Calculated properties

Q: What does r²SCAN+rVV10 give for ordered AgTe0.5Se0.5 (Cm)?
A: The density is 6.63 g/cm³.

Q: What does r²SCAN+rVV10 give for glassy germanium-antimony-selenium (22 at.% Ge, 42 at.% Sb and 36 at.% Se) (remark: a learned potential made the glass)?
A: The density is 5.40 g/cm³.